Simulation summary

CsK2Pd4Sn2 intermetallic in Fmm2, orthorhombic was studied in PBEsol, for its lowest face, where its surface energy equals 0.08 J/m² and its work function equals 1.83 eV.